First-principles data

Task: estimate the rev-vdW-DF2 result for trigonal PtS₈Zr₃ (#164).
Answer: me* 0.59 m_e